First-principles data

Cu2ZnSiS4 (Pmn21) / r2SCAN / mean phonon frequency (Cu) 121 cm-1 / mean phonon frequency (Zn) 143 cm-1 / mean phonon frequency (Si) 381 cm-1 / mean phonon frequency (S) 286 cm-1
InGaPAs (010) surface (Pmm2), thickness t = 10.2 Å / HISS / calculated band gap 1.50 eV
Sr5SeS4 (C2/m), N on Se's site / r2SCAN+rVV10 with HSE06 band edges / unpaired electrons (charge +1) 2 / unpaired electrons (charge 0) 1 / unpaired electrons (charge -1) 0.00
AgNb3VS8 (R3m) / r2SCAN+rVV10 / mean Bader basin volume (Ag) 19.2 Å³ / mean Bader basin volume (Nb) 12.7 Å³ / mean Bader basin volume (V) 9.3 Å³ / mean Bader basin volume (S) 21.9 Å³
Mg5ZnO6 (C2/m), vacancy on the Zn sublattice (V_Zn), defect formation energy minimized over growth conditions / r2SCAN with HSE06 band edges (remark: further charges may be stable) / formation energy with Fermi level at valence band top (charge +2) 4.68 eV / formation energy with Fermi level at valence band top (charge -1) 4.64 eV / formation energy with Fermi level at valence band top (charge -2) 6.12 eV
AuSe2 (P21/m) / r2SCAN / electrons per atom (filled shells, Au 5d) 9.4 / band centre from the Fermi level (filled shells, Au 5d) -4.44 eV / electrons per atom (filled shells, Se 4p) 4.3 / band centre from the Fermi level (filled shells, Se 4p) -3.78 eV
Ag2HgSnTe3S (Cm) / HSE06 + spin-orbit coupling / undoped conductivity over relaxation time (third, 300 K) 0.00016 ×10¹⁸ per Ω m s / undoped conductivity over relaxation time (third, 600 K) 0.034 ×10¹⁸ per Ω m s / undoped conductivity over relaxation time (third, 900 K) 0.28 ×10¹⁸ per Ω m s
F (Fmmm) / HSE06+D3 (remark: without LO-TO splitting) / highest zone-center phonon frequency 1100 cm-1